LiZn2AlTe4 [I-4, no. 82] was studied in r2SCAN meta-GGA, where its conventional cell volume (16 atoms) equals 465.3 Å³.
RhPt [R-3m] was studied in PET-OMAD-S (machine-learned potential), where its unit cell volume (hexagonal axes, 6 atoms) equals 85.18 Å³.
Na3OsN3 [Cmc2_1, no. 36] was studied in r2SCAN meta-GGA, where its unit cell volume equals 416.4 Å³ and its number of atoms in the cell equals 28.
MgCdTe2 [I-42d, no. 122] was studied in PET-OMat-S (machine-learned potential), where its volume of the unit cell equals 566.7 Å³, its number of atoms in the cell equals 16 and its volume per atom equals 35.42 Å³.
calcium iodate (Ca(IO3)2) [P2_1, no. 4] was studied in BEEF-vdW, where its unit cell volume equals 342.5 Å³ and its number of atoms in the cell equals 18.
Fe2BeB2 [P4/mbm] was studied in r2SCAN meta-GGA, where its unit cell volume (10 atoms) equals 78.30 Å³ and its volume per atom equals 7.830 Å³.
Within SCAN, ZrTiTa2N4 [Pmm2, no. 25] is found to have a cell volume of 85.11 Å³ and a number of formula units Z of 1.
HfW2C2 [C2/m, no. 12] was studied in PET-OMat-S (machine-learned potential), where its volume of the unit cell equals 125.3 Å³ and its number of atoms in the cell equals 10.
CoAgCu2 [P3m1, no. 156] was studied in r2SCAN meta-GGA, where its cell volume (4 atoms) equals 52.00 Å³.
PbY2ZrO6 [R3] was studied in r2SCAN meta-GGA, where its cell volume V (hexagonal axes) equals 436.2 Å³ and its number of atoms in the cell equals 30.
Within DFT (PBEsol), nisbite (nickel diantimonide) is found to have a cell volume of 123.8 Å³ and a number of atoms in the cell of 6.
LiLaSn2O6 [R3, no. 146] was studied in r2SCAN meta-GGA, where its cell volume V (hexagonal axes) equals 375.6 Å³, its number of formula units Z equals 3 and its volume per atom equals 12.52 Å³.
Within r²SCAN+D4, Hg3Ta2Se4 [R-3m] is found to have a unit cell volume (hexagonal axes, 54 atoms) of 1310 Å³.
Within r2SCAN meta-GGA, SiGe7 [P-43m, no. 215] is found to have a cell volume of 180.2 Å³ and a number of atoms in the cell of 8.
PtTaNbTe6 [Cm] was studied in rVV10, where its unit cell volume (Z = 2) equals 510.2 Å³.
AuCuAl4 [I422, no. 97] was studied in DFT (PBEsol), where its cell volume (12 atoms) equals 191.8 Å³.
Li2AgBi [F-43m, no. 216] was studied in r2SCAN meta-GGA, where its conventional cell volume (16 atoms) equals 313.3 Å³ and its volume per atom equals 19.58 Å³.
titanium digermanide (TiGe2) [P6_222, no. 180] was studied in DFT (PBEsol), where its conventional cell volume equals 139.4 Å³, its number of formula units Z equals 3 and its volume per atom equals 15.49 Å³.
Within DFT-LDA, Ga4PAsSb2 [Amm2, no. 38] is found to have a unit cell volume (16 atoms) of 386.7 Å³ and a volume per atom of 24.17 Å³.
Sr2Mn6As5 [I4/mmm, no. 139] was studied in DFT (PBE), where its cell volume V (26 atoms) equals 517.4 Å³.
Within PET-OMat-S (machine-learned potential), KNaCu2S2 [Pnnm, no. 58] is found to have a unit cell volume (12 atoms) of 243.3 Å³.
Within DFT-LDA, Ta2Mo [C2/m, no. 12] is found to have a volume of the conventional unit cell (Z = 2) of 98.06 Å³ and a volume per atom of 16.34 Å³.
Within r2SCAN meta-GGA, TlYbZnCl7 [Cm] is found to have a volume of the conventional unit cell (20 atoms) of 601.6 Å³ and a volume per atom of 30.08 Å³.
Within r2SCAN meta-GGA, LaPtIr2O6 [Cmmm, no. 65] is found to have a cell volume (20 atoms) of 249.2 Å³ and a volume per atom of 12.46 Å³.